DFT (r2SCAN) gives Ga₄ZnPd₃La₂ (space group P-4m2) an energy above the ground-state hull of 21 meV atom⁻¹, an energy of cohesion of 4.09 eV per atom, a density of states at the Fermi level of 0.69 per eV per atom, a Sommerfeld constant without mass enhancement of 16.2 mJ/(mol K²) and a theoretical density of 7.95 g cm⁻³.
DFT (r2SCAN) predicts that Ga₈Ni₆Si (space group R-3) has an energy above the ground-state hull of 0.0 meV atom⁻¹, an energy of cohesion of 4.12 eV per atom, a density of states at the Fermi level of 0.23 per eV per atom, a Sommerfeld constant without mass enhancement of 8.2 mJ/(mol K²) and a theoretical density of 7.75 g cm⁻³.
DFT (r2SCAN) predicts that BiAl₅Sr₅ (space group P-6m2) has an energy above the ground-state hull of 9 meV atom⁻¹, an energy of cohesion of 3.13 eV per atom, a density of states at the Fermi level of 0.09 per eV per atom, a Sommerfeld constant without mass enhancement of 2.4 mJ/(mol K²), a theoretical density of 4.04 g cm⁻³ and a SOC-corrected formation energy of -0.470 eV per atom.
DFT (r2SCAN) predicts that Sn₁₃Co₂ (space group P-1) has an energy above the ground-state hull of 126 meV atom⁻¹, an energy of cohesion of 3.33 eV per atom, a density of states at the Fermi level of 0.35 per eV per atom, a Sommerfeld constant without mass enhancement of 12.6 mJ/(mol K²), a theoretical density of 7.11 g cm⁻³ and a SOC-corrected formation energy of 0.129 eV per atom.
DFT (r2SCAN) predicts that Zn₅Ag₂Ru (space group I4/mmm) has an energy above the ground-state hull of 32 meV atom⁻¹, an energy of cohesion of 2.52 eV per atom, a density of states at the Fermi level of 0.33 per eV per atom, a Sommerfeld constant without mass enhancement of 6.32 mJ/(mol K²) and a theoretical density of 9.21 g cm⁻³.
DFT (r2SCAN) gives Al₉Ir₂Sr (space group I4₁/amd) an energy above the ground-state hull of 24 meV atom⁻¹, an energy of cohesion of 4.60 eV per atom, a density of states at the Fermi level of 0.46 per eV per atom, a Sommerfeld constant without mass enhancement of 13.0 mJ/(mol K²), a theoretical density of 5.87 g cm⁻³ and a SOC-corrected formation energy of -0.565 eV per atom.
DFT (r2SCAN) predicts that Pd₄SrTe₂ (space group P4₂/mnm) has an energy above the ground-state hull of 47 meV atom⁻¹, an energy of cohesion of 3.95 eV per atom, a density of states at the Fermi level of 0.49 per eV per atom, a Sommerfeld constant without mass enhancement of 8.05 mJ/(mol K²), a theoretical density of 8.89 g cm⁻³ and a SOC-corrected formation energy of -0.693 eV per atom.
DFT (r2SCAN) gives Pt₅Ce₃Si (space group Imma) an energy above the ground-state hull of 3 meV atom⁻¹, an energy of cohesion of 6.18 eV per atom, a density of states at the Fermi level of 1.07 per eV per atom, a Sommerfeld constant without mass enhancement of 22.77 mJ/(mol K²), a theoretical density of 13.12 g cm⁻³ and a SOC-corrected formation energy of -1.154 eV per atom.
DFT (r2SCAN) predicts that Nb₄CTe₅ (space group C2/m) has an energy above the ground-state hull of 37 meV atom⁻¹, an energy of cohesion of 5.01 eV per atom, a density of states at the Fermi level of 0.30 per eV per atom, a Sommerfeld constant without mass enhancement of 7.0 mJ/(mol K²), a theoretical density of 7.34 g cm⁻³ and a SOC-corrected formation energy of -0.542 eV per atom.
DFT (r2SCAN) predicts that ZnAgSb (space group Aem2) has an energy above the ground-state hull of 76 meV atom⁻¹, an energy of cohesion of 2.29 eV per atom, a density of states at the Fermi level of 0.05 per eV per atom, a Sommerfeld constant without mass enhancement of 0.39 mJ/(mol K²), a theoretical density of 7.05 g cm⁻³ and a SOC-corrected formation energy of 0.010 eV per atom.
DFT (r2SCAN) predicts that Cu₂CeLiP₂ (space group P-3m1) has an energy above the ground-state hull of 0.0 meV atom⁻¹, an energy of cohesion of 4.25 eV per atom, a density of states at the Fermi level of 0.26 per eV per atom, a Sommerfeld constant without mass enhancement of 3.60 mJ/(mol K²) and a theoretical density of 5.89 g cm⁻³.
DFT (r2SCAN) predicts that AlFe₃Mn₄ (space group Immm) has an energy above the ground-state hull of 42 meV atom⁻¹, an energy of cohesion of 3.87 eV per atom, a density of states at the Fermi level of 0.53 per eV per atom, a Sommerfeld constant without mass enhancement of 10.00 mJ/(mol K²) and a theoretical density of 6.75 g cm⁻³.
DFT (r2SCAN) gives Al₇Ag₂La₂Sr (space group R-3m) an energy above the ground-state hull of 0.0 meV atom⁻¹, an energy of cohesion of 3.82 eV per atom, a density of states at the Fermi level of 0.44 per eV per atom, a Sommerfeld constant without mass enhancement of 12.4 mJ/(mol K²) and a theoretical density of 4.99 g cm⁻³.
DFT (r2SCAN) gives Pd₂LaSi₃ (space group I4/mmm) an energy above the ground-state hull of 99 meV atom⁻¹, an energy of cohesion of 5.07 eV per atom, a density of states at the Fermi level of 0.47 per eV per atom, a Sommerfeld constant without mass enhancement of 6.66 mJ/(mol K²) and a theoretical density of 6.56 g cm⁻³.
DFT (r2SCAN) predicts that AlZr₃CN (space group P-3m1) has an energy above the ground-state hull of 74 meV atom⁻¹, an energy of cohesion of 6.65 eV per atom, a density of states at the Fermi level of 0.38 per eV per atom, a Sommerfeld constant without mass enhancement of 5.34 mJ/(mol K²) and a theoretical density of 5.85 g cm⁻³.
DFT (r2SCAN) predicts that PtLaGeSi₂ (space group I4mm) has an energy above the ground-state hull of 42 meV atom⁻¹, an energy of cohesion of 5.41 eV per atom, a density of states at the Fermi level of 0.24 per eV per atom, a Sommerfeld constant without mass enhancement of 2.75 mJ/(mol K²), a theoretical density of 8.06 g cm⁻³ and a SOC-corrected formation energy of -0.840 eV per atom.